Simulation summary

At the PET-MAD-S 1.6 (machine-learned potential) level, trigonal SnCd2S3 [#164] shows a conventional cell volume of 129.6 Å³, a number of atoms in the cell of 6 and a volume per atom of 21.59 Å³.
At the PBEsol level, Pb2HfTiO6 [Cm] shows a conventional cell volume of 279.5 Å³ and a number of atoms in the cell of 20.
According to PBEsol, tetragonal SiS2 [#122] has a conventional cell volume (12 atoms) of 260.0 Å³.
According to r2SCAN+rVV10, VWSe2S2 [P-6m2] has a conventional cell volume (6 atoms) of 115.4 Å³.
At the r2SCAN level, Nb2IrPd [P4/mmm] shows a conventional cell volume (Z = 1) of 63.97 Å³ and a volume per atom of 15.99 Å³.
According to rev-vdW-DF2, AlAsSiS [P3m1] has a conventional cell volume of 91.10 Å³, a number of atoms in the cell of 4 and a volume per atom of 22.77 Å³.
At the r2SCAN+rVV10 level, tetragonal Ba4LiNa3Te4F4 [#111] shows a conventional cell volume (16 atoms) of 423.7 Å³.
At the r2SCAN level, orthorhombic GaMgLiO3 [#44] shows a conventional cell volume (Z = 2) of 105.8 Å³.
According to PBE+U, hexagonal Sn4Au8Eu3 [#186] has a conventional cell volume (Z = 2) of 711.9 Å³.
At the r2SCAN+rVV10+SOC level, orthorhombic Pb3SeTe2 [#71] shows a conventional cell volume (12 atoms) of 386.6 Å³.
At the r2SCAN+rVV10 level, Bi24NbSb7S48 [P1] shows a conventional cell volume (Z = 1) of 2071 Å³.
According to optB86b-vdW, hexagonal ZrCl3 [#193] has a conventional cell volume (Z = 2) of 209.8 Å³.